First-principles data

Compound  Symmetry  Functional  Remark  Result
cubic Ba1 Mg3 O4  Pm-3m  HSE06  doubtful: the cell and its end members may not have kept one structure  formation energy referenced to the Fm-3m phases of MgO and BaO 691.4 meV atom⁻¹
triclinic C10H12AgN3O6  P-1  r²SCAN+rVV10  -  electron effective mass along a direction 5° from [01−1] 1.4 mₑ; electron effective mass along a direction 11° from [011] 12 mₑ; effective electron mass at 8° to the a* axis 40 mₑ